At the r²SCAN+rVV10 with HSE06 band edges level, orthorhombic P(010) covered by double perovskite Ca<sub>3</sub>WO<sub>6</sub>(010), coincidence cell 2 shows a VBM of Ca<sub>3</sub>WO<sub>6</sub> relative to P of -4.32 eV and a CBM of Ca<sub>3</sub>WO<sub>6</sub> relative to P of -0.0977 eV.
According to r²SCAN+rVV10 with HSE06 band edges, P-3m1 Tm2O2S(0001) on R-3m Bi2Se3(0001) (remark: 4f levels left out) has a VBM of Tm<sub>2</sub>O<sub>2</sub>S relative to Bi<sub>2</sub>Se<sub>3</sub> of -0.152 eV and a CBM of Tm<sub>2</sub>O<sub>2</sub>S relative to Bi<sub>2</sub>Se<sub>3</sub> of 3.76 eV.
According to r²SCAN+rVV10 with HSE06 band edges, cubic PbS(100) covered by cubic Xe(100) has a VBM of Xe relative to PbS of -3.68 eV and a CBM of Xe relative to PbS of 2.84 eV.
At the r²SCAN+rVV10 with HSE06 band edges level, P63mc CdS(11-20) on C2/c ZnSiO3(110) shows a VBM of CdS relative to ZnSiO<sub>3</sub> of 1.77 eV and a CBM of CdS relative to ZnSiO<sub>3</sub> of -1.59 eV.